First-principles data

## Ti2Ni4GaAl (space group P-3m1)
r2SCAN meta-GGA results
titanium electric field gradient (V_zz): -4.39 ×10²¹ V/m²
Ti quadrupolar asymmetry parameter η_Q: 0.00
magnitude of C_Q(Ti): 26.2 MHz
frequency of the uppermost Ti NQR line: 5.62 MHz
gallium electric field gradient (V_zz): 12.1 ×10²¹ V/m²
Ga quadrupolar asymmetry parameter η_Q: 0.00

## Bi2Ti3HfAs2 (space group P3m1)
r2SCAN meta-GGA results
bismuth 6p occupation number per atom: 3.6
normalized first moment of the occupied Bi 6p projected density of states about E_F: -2.91 eV
arsenic 4s occupation number per atom: 1.5
normalized first moment of the occupied As 4s projected density of states about E_F: -11.95 eV
arsenic 4p occupation number per atom: 3.8
normalized first moment of the occupied As 4p projected density of states about E_F: -4.05 eV